Computed values

According to PET-OMAD-S (machine-learned potential), GeSi4 (C2) has a unit cell volume of 409.7 Å³, a number of formula units Z of 4 and a volume per atom of 20.48 Å³. At the r2SCAN meta-GGA level, Bi2Sb4O13 (C2/c) shows a cell volume of 956.1 Å³, a number of atoms in the cell of 76 and a volume per atom of 12.58 Å³. At the r2SCAN+rVV10 level, Mo3Ir3Si (P6_3/m) shows a cell volume V (14 atoms) of 201.6 Å³. At the DFT (PBE) level, BaPbTi2O6 (Amm2) shows a unit cell volume (20 atoms) of 263.7 Å³. According to r2SCAN meta-GGA, Tl3AsSe3 (R3m) has a unit-cell volume (hexagonal axes, 21 atoms) of 632.5 Å³. At the MS0 level, Sr3MgO (Pm-3m) shows a conventional cell volume (5 atoms) of 151.8 Å³. At the r2SCAN meta-GGA level, LiTaS2 (P-6m2) shows a cell volume V of 64.44 Å³, a number of atoms in the cell of 4 and a volume per atom of 16.11 Å³. At the r2SCAN meta-GGA level, Mn2GeRuO6 (R3) shows a conventional cell volume (hexagonal axes) of 315.9 Å³, a number of formula units Z of 3 and a volume per atom of 10.53 Å³. According to vdW-DF-cx, Ga4Al2NSb5 (P3m1) has a unit-cell volume (Z = 1) of 321.3 Å³. According to optB88-vdW, SnI2 (Pnma) has a unit cell volume of 486.4 Å³, a number of atoms in the cell of 12 and a volume per atom of 40.53 Å³. At the PET-OMat-S (machine-learned potential) level, Li3As (Fm-3m) shows a unit cell volume (Z = 4) of 229.5 Å³. At the DFT (PBEsol) level, Zr2Zn3Al (Pmm2) shows a volume of the conventional unit cell (6 atoms) of 101.1 Å³. At the PET-OMat-S (machine-learned potential) level, PtCo4Pd (P3m1) shows a conventional cell volume of 76.02 Å³ and a number of formula units Z of 1. According to MACE-MPA-0 (machine-learned potential), Al2YScO6 (P3m1) has a unit-cell volume of 109.3 Å³ and a number of formula units Z of 1. At the r2SCAN+rVV10 level, ScSn2TaO6 (R3m) shows a volume of the conventional unit cell (hexagonal axes) of 409.5 Å³ and a number of formula units Z of 3. According to r2SCAN meta-GGA, CrZn5 (P-62m) has a volume of the unit cell of 86.04 Å³ and a number of atoms in the cell of 6. According to DFT-LDA, InGaAlSb3 (P3m1) has a conventional cell volume (6 atoms) of 178.9 Å³ and a volume per atom of 29.81 Å³. At the PET-OMat-S (machine-learned potential) level, YScAu4 (C2/m) shows a volume of the unit cell of 239.7 Å³ and a number of formula units Z of 2. According to r2SCAN meta-GGA, Ba3PtAl10O20 (C2/m) has a cell volume of 850.0 Å³, a number of atoms in the cell of 68 and a volume per atom of 12.50 Å³. At the r2SCAN meta-GGA level, Li3Cu (R-3m) shows a volume of the unit cell (hexagonal axes) of 182.9 Å³ and a number of formula units Z of 3. At the r2SCAN meta-GGA level, ordered ScSe0.75S0.25 (R-3m) shows a unit cell volume (hexagonal axes, 24 atoms) of 473.3 Å³ and a volume per atom of 19.72 Å³. According to DFT-LDA, ZnTiCSe (Pmm2) has a conventional cell volume (4 atoms) of 66.73 Å³. At the MACE-MPA-0 (machine-learned potential) level, Ag2InAlS2Se2 (P1) shows a conventional cell volume of 202.7 Å³ and a number of formula units Z of 1. According to HSE06 hybrid DFT, Hg2SnSe4 (P-42m) has a unit cell volume of 208.8 Å³, a number of atoms in the cell of 7 and a volume per atom of 29.83 Å³. According to HSE06 hybrid DFT, NaLuS2 (R-3m) has a volume of the unit cell (hexagonal axes) of 264.6 Å³ and a number of formula units Z of 3. At the DFT (PBEsol) level, Mn2Ru5RhGa4 (Cm) (remark: not the ground state) shows a unit cell volume of 315.4 Å³, a number of formula units Z of 2 and a volume per atom of 13.14 Å³. At the r2SCAN meta-GGA level, TiWB4 (P6/mmm) shows a cell volume V of 51.42 Å³ and a number of atoms in the cell of 6. According to r2SCAN meta-GGA, NiMnTeO6 (P4_2nm) has a volume of the unit cell of 183.8 Å³, a number of formula units Z of 2 and a volume per atom of 10.21 Å³. At the r2SCAN meta-GGA level, Y2MnPdC (P4/mmm) shows a unit cell volume (5 atoms) of 93.55 Å³. According to r2SCAN meta-GGA, Ti2Si3S (Cmcm) has a volume of the unit cell of 349.9 Å³, a number of atoms in the cell of 24 and a volume per atom of 14.58 Å³. At the PET-OMAD-S (machine-learned potential) level, Ca2CdZnS4 (P4/mmm) shows a volume of the unit cell of 162.2 Å³, a number of formula units Z of 1 and a volume per atom of 20.27 Å³. According to DFT (PBEsol), AlB2N2P (I-4m2) has a volume of the unit cell of 111.7 Å³ and a number of atoms in the cell of 12.